Calculated properties

Ag2GaBSe4 (space group I-4) by Boltzmann equation in the hybrid HSE06 -> fractional contribution of the wave-like channel to κph at room temperature (BTE, HSE06 force constants) 15.42 %, HSE06 Boltzmann-transport lattice thermal conductivity anisotropy (highest/lowest direction) at room temperature 1.27, LTC in the most thermally resistive direction at room temperature from the phonon Boltzmann equation at the HSE06 level 0.74 W/(m K), HSE06 mean relative line width of the phonon modes at room temperature from the Peierls-Boltzmann equation 4.13 %, orientation-averaged phonon thermal conductivity at room temperature calculated with the HSE06 hybrid functional 0.87 W/(m K)